First-principles data

With r²SCAN, we obtain for Ba3Ir2H12 (space group P-3m1) a C_V at 50 K of 78 J/(mol K), a C_V at 100 K of 114 J/(mol K), a C_V at 200 K of 158 J/(mol K), a C_V at 298 K of 202 J/(mol K), a C_V at 600 K of 301 J/(mol K) and a C_V at 1000 K of 362 J/(mol K).
With r²SCAN, we obtain for Ba2AgF8 (space group Immm) a C_V at 50 K of 70 J/(mol K), a C_V at 100 K of 147 J/(mol K), a C_V at 200 K of 219 J/(mol K), a C_V at 298 K of 244 J/(mol K), a C_V at 600 K of 266 J/(mol K) and a C_V at 1000 K of 272 J/(mol K).
Calculations on chromium(III) arsenate (CrAsO4) (space group Imma) with r²SCAN+U yield a C_V at 50 K of 10.8 J/(mol K), a C_V at 100 K of 36.6 J/(mol K), a C_V at 200 K of 78.6 J/(mol K), a C_V at 298 K of 103.8 J/(mol K), a C_V at 600 K of 133.8 J/(mol K) and a C_V at 1000 K of 143.4 J/(mol K). When CrAsO4 (phase not stated) is measured, the heat capacity is 119.1 J/(mol K) (298.15 K).
With r²SCAN, we obtain for Sr3BiRhO6 (space group R-3c) a C_V at 50 K of 48 J/(mol K), a C_V at 100 K of 120 J/(mol K), a C_V at 200 K of 200 J/(mol K), a C_V at 298 K of 234 J/(mol K), a C_V at 600 K of 263 J/(mol K) and a C_V at 1000 K of 271 J/(mol K).
With r²SCAN, we obtain for KLi4NbO5 (space group P-1) a C_V at 50 K of 24 J/(mol K), a C_V at 100 K of 69 J/(mol K), a C_V at 200 K of 153 J/(mol K), a C_V at 298 K of 202 J/(mol K), a C_V at 600 K of 252 J/(mol K) and a C_V at 1000 K of 266 J/(mol K).
With r²SCAN, we obtain for Ta3Sn (space group Pm-3n) a C_V at 50 K of 40.8 J/(mol K), a C_V at 100 K of 75.2 J/(mol K), a C_V at 200 K of 92.4 J/(mol K), a C_V at 298 K of 96.4 J/(mol K), a C_V at 600 K of 98.8 J/(mol K) and a C_V at 1000 K of 99.6 J/(mol K).
Calculations on barium cobalt vanadate (BaCo2V2O8) (space group I4_1/acd) with r²SCAN+U yield a C_V at 50 K of 39 J/(mol K), a C_V at 100 K of 110 J/(mol K), a C_V at 200 K of 200 J/(mol K), a C_V at 298 K of 246 J/(mol K), a C_V at 600 K of 298 J/(mol K) and a C_V at 1000 K of 313 J/(mol K).
With r²SCAN+rVV10, we obtain for AgVP2Se6 (space group P1) a C_V at 50 K of 88 J/(mol K), a C_V at 100 K of 155 J/(mol K), a C_V at 200 K of 208 J/(mol K), a C_V at 298 K of 228 J/(mol K), a C_V at 600 K of 243 J/(mol K) and a C_V at 1000 K of 247 J/(mol K).
With r²SCAN, we obtain for YScTeO6 (space group P-31c) a C_V at 50 K of 20.7 J/(mol K), a C_V at 100 K of 61.2 J/(mol K), a C_V at 200 K of 127.8 J/(mol K), a C_V at 298 K of 166.5 J/(mol K), a C_V at 600 K of 206.1 J/(mol K) and a C_V at 1000 K of 217.8 J/(mol K).
With r²SCAN, we obtain for Ca2RhSnO6 (space group P2_1/c) a C_V at 50 K of 22 J/(mol K), a C_V at 100 K of 77 J/(mol K), a C_V at 200 K of 157 J/(mol K), a C_V at 298 K of 197 J/(mol K), a C_V at 600 K of 234 J/(mol K) and a C_V at 1000 K of 244 J/(mol K).
Calculations on barium orthovanadate (Ba3V2O8) (space group R-3m) with r²SCAN yield a C_V at 50 K of 74 J/(mol K), a C_V at 100 K of 146 J/(mol K), a C_V at 200 K of 217 J/(mol K), a C_V at 298 K of 254 J/(mol K), a C_V at 600 K of 299 J/(mol K) and a C_V at 1000 K of 315 J/(mol K).
Calculations on Mg2NbMoO6 (space group R3) with r²SCAN+U yield a C_V at 50 K of 15 J/(mol K), a C_V at 100 K of 62 J/(mol K), a C_V at 200 K of 145 J/(mol K), a C_V at 298 K of 188 J/(mol K), a C_V at 600 K of 231 J/(mol K) and a C_V at 1000 K of 242 J/(mol K).
With r²SCAN, we obtain for demartinite (potassium silicofluoride) (K2SiF6) a C_V at 50 K of 49.5 J/(mol K), a C_V at 100 K of 93.6 J/(mol K), a C_V at 200 K of 147.6 J/(mol K), a C_V at 298 K of 178.2 J/(mol K), a C_V at 600 K of 209.7 J/(mol K) and a C_V at 1000 K of 218.7 J/(mol K).
Calculations on AgAuF6 (space group P312) with r²SCAN yield a C_V at 50 K of 50.4 J/(mol K), a C_V at 100 K of 98.4 J/(mol K), a C_V at 200 K of 149.6 J/(mol K), a C_V at 298 K of 171.2 J/(mol K), a C_V at 600 K of 191.2 J/(mol K) and a C_V at 1000 K of 196.8 J/(mol K).
With r²SCAN, we obtain for AgSc(CO3)2 (space group C2/c) a C_V at 50 K of 38 J/(mol K), a C_V at 100 K of 83 J/(mol K), a C_V at 200 K of 131 J/(mol K), a C_V at 298 K of 159 J/(mol K), a C_V at 600 K of 207 J/(mol K) and a C_V at 1000 K of 230 J/(mol K).
With r²SCAN, we obtain for RbHgF5 (space group C2/m) a C_V at 50 K of 60.9 J/(mol K), a C_V at 100 K of 102.2 J/(mol K), a C_V at 200 K of 140.0 J/(mol K), a C_V at 298 K of 155.4 J/(mol K), a C_V at 600 K of 168.7 J/(mol K) and a C_V at 1000 K of 172.2 J/(mol K).